Simulation summary

compound  space group  system  theory  remark  result
MgNb4VO12  P1  -  HSE06  -  calculated band gap 1.7 eV
BaMo2TeO9  P21  calculated at 300 K  r2SCAN  -  cubic forces at classical thermal displacements percent of harmonic 14; four phonon percent of heat carrying phonons scattering 15; tunnelling percent of conductivity 35
Ir3Rh15Al16Ga2  C2/m  long dopant–dopant distance  r2SCAN  -  shortest distance between the two Ga atoms 5.157 Å
BaCu2Si2  I4/mmm  -  r2SCAN  -  wavelength (dip in reflectance) 490 nm; reflectance (dip in reflectance) 37 %
Zr2Pt2Au  P4/mbm  -  r2SCAN  -  interband ε2 (0.5 eV) 63; interband ε2 (0.75 eV) 53; interband ε2 (1 eV) 28; interband ε2 (1.25 eV) 25; interband ε2 (1.5 eV) 18; interband ε2 (2 eV) 14
Ba2Mg3Ga2  C2/m  -  r2SCAN  -  states at the Fermi level 0.50 per eV per atom
Be2InO2(PO4)  C2/c  -  r2SCAN  -  quadrupole coupling size (In) 192 MHz; highest NQR line (In) 30.0 MHz; field gradient Vzz (P) -3.57 ×10²¹ V/m²; field gradient's asymmetry (P) 0.79
BiSc5Te4  Immm  -  r2SCAN+rVV10  -  volume 25 Å³ per atom
Cs3Ho2TmSe6  C2/m  -  r2SCAN+rVV10  -  distance to the next valence band 0.00 eV
BaLa2CrN4  Cmcm  -  r2SCAN  -  magnetic moment 0.0 μB per atom
BeZn2Te3  P3m1  -  HSEsol  -  calculated band gap 2.6 eV
Ba3Bi4O12  Im-3m  -  r2SCAN  -  unscreened plasma energy of free electrons 3.12 eV; lowest plasmon 1.66 eV; width of clear window above plasmon 0.23 eV; sunlight absorbed by an opaque piece 61 %; daylight through a 10 nm film 84 %; mean interband ε2 from 800 to 2500 nm 4.1
TiNb2Rh3  Cmmm  -  r2SCAN  -  volume 15 Å³ per atom
TiGa2Al  I-4m2  -  r2SCAN  -  colour CIELAB (L*) 77; colour CIELAB (a*) -3; colour CIELAB (b*) 0.00; colour CIELAB (C*) 3
ordered MnAs0.25P0.75  Pmm2  -  r2SCAN  -  electrons per atom (filled shells, P 3p) 4.0; band centre from the Fermi level (filled shells, P 3p) -4.05 eV
RhSnF6  P-1  -  r2SCAN  -  mean Bader charge (Rh) 1.37 e; mean Bader charge (Sn) 2.84 e; mean Bader charge (F) -0.70 e
NiZrO3  R-3  -  vdW-DF-cx  -  magnetic moment 0.0 μB per atom
(Bi0.75As0.25)2S3  Pnma  configurationally random alloy  HSE06  -  calculated band gap 2.1 eV
Y4Sn3  I-43d  -  r2SCAN  -  shear modulus 38.6 GPa; Young's modulus 96.3 GPa; Poisson ratio 0.25; density 5.88 g/cm³; hydrostatic bulk modulus 63.7 GPa; universal anisotropy index 0.31
Hf2S  P63/mmc  Au substituting for Hf, 1 in 16  LDA  doubtful: it includes the strain energy of another functional's geometry  substitution energy 1.1 eV
Cs2PbCl4Br2  I4/mmm  -  RS-DDH  -  calculated smallest direct gap 3.436 eV
La2Pt4ZnAg3  C222  +2% (100) biaxial strain  r2SCAN  -  lowest optical phonon at the zone centre (negative if imaginary) 39.98 cm⁻¹
AlSiP3  Pnma  O_P defect, Wyckoff position 4c at (0.11, 0.25, 0.09), growth conditions giving the defect its lowest formation energy  r2SCAN with HSE06 band edges  -  formation energy with Fermi level at valence band top (charge +1) 1.71 eV; formation energy with Fermi level at valence band top (charge 0) 2.56 eV; formation energy with Fermi level at valence band top (charge -1) 3.63 eV
Sr2BiZnO5  Cmc21  -  HSE06  -  calculated band gap with spin-orbit coupling 0.00 eV
Mg6AgAl  I4/mmm  -  r2SCAN  metallic, and in good metals electrons carry most of the heat  bulk over shear modulus 2.48; longitudinal sound speed 5.07 km/s; transverse sound speed 2.59 km/s; mean sound speed 2.91 km/s; Debye temperature 316 K; minimum lattice thermal conductivity 0.76 W/(m K)
Sr4GaTaO8  Cmmm  -  r2SCAN shifted to the HSE06 gap  -  refractive index at 589 nm (along a) 1.96; refractive index at 589 nm (along b) 1.96; refractive index at 589 nm (along c) 1.95
FeCoNi2  P4/mmm  -  r2SCAN  -  density of states within about 0.2 eV of the Fermi level 0.593 states/eV per atom; mean Fermi velocity 3.997 10⁵ m/s; spin polarisation near the Fermi level -53.15 %; largest spin moment on one atom 3.044 μB
Na3SbO(PO4)2  P212121  -  r2SCAN  -  hole mass (along a) 43 m_e
Ca3Mg3Ag2Au4  Cm  -  PBEsol  -  longitudinal speed of sound in a polycrystal 3.002 km/s; transverse speed of sound in a polycrystal 1.666 km/s; elastic Debye temperature 198.8 K
Ti3GeC2  P63/mmc  -  r2SCAN  -  colour CIELAB (L*) 76; colour CIELAB (a*) -1; colour CIELAB (b*) 3; colour CIELAB (C*) 3
La3YZr4O14  R-3m  CB electrons  r2SCAN+SOC  -  highest power factor over relaxation time (300 K) 3.5 ×10¹⁰ W/(m K² s); highest power factor over relaxation time (600 K) 7.9 ×10¹⁰ W/(m K² s); highest power factor over relaxation time (900 K) 10 ×10¹⁰ W/(m K² s)
Ga0.65Sc0.35TaO4  P2/c  configurationally random alloy  r2SCAN  -  mean nearest neighbour distances (Ga–O) 2.00 Å; mean nearest neighbour distances (Sc–O) 2.10 Å